Q: What does DFT (r2SCAN) give for Tl2PbMo2O8 [R-3m, no. 166] (remark: doubtful)?
A: The electron effective mass is 1.84 m_e.

Q: What does r2SCAN+rVV10 give for Na4ScPu3Se8 [R-3m, no. 166]?
A: The electron effective mass is 8.10 m_e.